DFT results

With r²SCAN, we obtain for a single lutetium impurity atom in W3Mo intermetallic [Fm-3m] a Lu solution enthalpy of 0.96 eV, a solution energy of Lu referenced to its chemical potential at saturation of 0.96 eV, a V(cell with one Lu solute) − V(pristine cell) of 4.7 Å³ and a binding energy Eb of the Lu–vacancy pair of 0.32 eV.
Calculations on a (11-20)-oriented surface of Ag2SeSrTe [P3m1] (9.0 Å thick layer) with MS0 yield an E_vac − E_CBM of 3.15 eV.
With r²SCAN+rVV10, we obtain for neutral V(O) (next to 1 Cu and 3 Ga) in copper gallium aluminum oxide CuGa4AlO8 [F-43m] (28-site supercell) a density of states N(E) averaged over approximately EF ± 0.4 eV of 0.028 states/eV per atom.
Calculations on nickel hydrogencyanamide [Pnnm] with r²SCAN shifted to the HSE06 gap yield a lowest photon energy with direct absorption coefficient α_dir ≥ 1 μm⁻¹ of 4.41 eV, a calculated offset of the absorption onset above the band gap of 0.47 eV, a lowest photon energy with direct absorption coefficient α_dir ≥ 10 μm⁻¹ of 4.46 eV, an α_dir(589 nm) of 0.00 per μm and an ideal solar cell efficiency for a 0.5 μm thick absorber with direct absorption only of 0.0 %.
With r²SCAN with HSE06 band edges, we obtain for Cu(i) in delafossite copper scandium oxide [R-3m] (at the allowed chemical potentials that minimize its formation energy) a ΔEf(q = +1) with the Fermi energy at the VBM of 0.43 eV, a ΔEf(q = 0) with the Fermi energy at the VBM of 3.06 eV and a ΔEf(q = -1) with the Fermi energy at the VBM of 5.99 eV.
With r²SCAN+rVV10 with HSE06 band edges, we obtain for a NbP(103) [I41md] contact on BeSe(110) [F-43m] (remark: this method failed a lab check: a barrier's change between two metals on one substrate) an Ec − EF at the interface of 1.71 eV and an EF − Ev at the interface of 1.62 eV.
With r²SCAN+rVV10, we obtain for As2Te3(001) [C2/m] deposited on Bi2Te2S(0001) [R-3m] a work of separation of 0.29 J m⁻² and a shortest film–substrate distance of 3.41 Å.
With r²SCAN, we obtain for Pr2Ni2In [P4/mbm] a bare plasma frequency ωpl of 3.54 eV, an RMS Fermi velocity of 4.05 ×10⁵ m/s, a product of resistivity and mean free path of 16.9 ×10⁻¹⁶ Ω m², a smallest principal plasma frequency of 3.18 eV, a largest intraband plasma frequency of 4.17 eV and a ρλ along the most favorable axis of 13.2 ×10⁻¹⁶ Ω m².
With the study of a defect in HSE06 (with r²SCAN's lattice and size correction), we obtain for As(i) in AsCuSe [Pbcn] a HSE06 defect acceptor level above the VBM of 0.39 eV and a HSE06 energy separation between the deepest defect level and the nearest band edge of 0.25 eV.
Calculations on indium(III) sulfide [I41/amd] with r²SCAN yield a CBM effective mass of 0.20 mₑ.
With r²SCAN+rVV10, we obtain for YSi(111) [Cmcm] deposited on Fe4N(110) [Pm-3m] a work of separation of 3.04 J m⁻², a shortest film–substrate distance of 2.33 Å and a contact potential difference Φ(film) − Φ(substrate) of -0.08 eV.
Calculations on Y3Pd7Ge2 [I4/mmm] with r²SCAN yield a C_abs/V of a small sphere in water (400–700 nm) of 16 μm²/μm³ and a C_abs/V of a small sphere in water (700–1350 nm) of 5.4 μm²/μm³.